Calculations on the Mg-Zn-Al compound Mg2Zn3Al2 (C2/m, monoclinic) with DFT-r2SCAN yield a cell volume V of 234.4 Å³, a number of formula units Z of 2 and a volume per atom of 16.74 Å³. Calculations on the Co-Cu-Sn compound Co3Cu3Sn2 (R3m, rhombohedral) with DFT-PBEsol yield a cell volume V (hexagonal axes, 24 atoms) of 313.1 Å³. Calculations on rubidium lithium zinc telluride (RbLiZnTe2) (I-4m2, tetragonal) with DFT-PBEsol (remark: doubtful: it relaxed to a cell whose proportions differ from the given one's by over 8%) yield a cell volume V (Z = 2) of 286.5 Å³ and a volume per atom of 28.65 Å³. With DFT-PBE, we obtain for bcc Au (remark: doubtful) a cell volume V (2 atoms) of 36.07 Å³. Calculations on CdMgSSe (R3m, rhombohedral) with MACE-MPA-0 (machine-learned potential) yield a cell volume V (hexagonal axes) of 640.6 Å³ and a number of formula units Z of 6. Calculations on cobalt nickel tantalum silicide (Co6NiTa2Si2) (P3m1, trigonal) with DFT-HSE06 yield a cell volume V of 129.8 Å³ and a number of atoms in the cell of 11. With DFT-HSE06, we obtain for strontium silver gallium germanide (SrAg2GaGe) (I4mm, tetragonal) a cell volume V (Z = 2) of 219.8 Å³ and a volume per atom of 21.98 Å³. Calculations on ZnCu2SiTeSe3 (P1, triclinic) with r²SCAN+rVV10 yield a cell volume V (8 atoms) of 177.0 Å³. With DFT-PBE, we obtain for the Ir-Cu-Sn compound Ir2CuSn (Fm-3m, cubic) a cell volume V (16 atoms) of 244.3 Å³. Calculations on silver manganese fluoride (AgMn3F8) (P-1, triclinic) with r²SCAN+U yield a cell volume V of 149.0 Å³, a number of formula units Z of 1 and a volume per atom of 12.42 Å³. With DFT-r2SCAN, we obtain for the Er-Co-Al compound Er2Co3Al9 (Cmcm, orthorhombic) a cell volume V of 855.7 Å³ and a number of atoms in the cell of 56. With r²SCAN+rVV10, we obtain for radium vanadium selenide (Ra2VSe4) (P21/m, monoclinic) a cell volume V (Z = 2) of 443.4 Å³.